V_Cu in Cu2GaInO4 (space group No. 164) was studied in r2SCAN with HSE06 band edges, where its number of unpaired electrons (q = 0) equals 1 and its number of unpaired electrons (q = -1) equals 0.00.
Within r2SCAN with HSE06 band edges, V_As in zinc-blende AlAs is found to have a number of unpaired electrons (q = +2) of 1, a number of unpaired electrons (q = +1) of 0.00, a number of unpaired electrons (q = 0) of 1 and a number of unpaired electrons (q = -1) of 0.00.
As_P in CaP2Sr (space group No. 189) (crystallographic site 2e, x/a = 0, y/b = 0, z/c = 0.19) was studied in r2SCAN+rVV10 with HSE06 band edges, where its number of unpaired electrons (q = 0) equals 0.00 and its number of unpaired electrons (q = -1) equals 1.
Within r2SCAN with HSE06 band edges, V_O in KLaNaNbO5 (space group No. 129) (Wyckoff position 8j (0.02, 0.02, 0.68)) (remark: further charges may be stable) is found to have a number of unpaired electrons (q = +2) of 0.00, a number of unpaired electrons (q = +1) of 1 and a number of unpaired electrons (q = 0) of 0.00.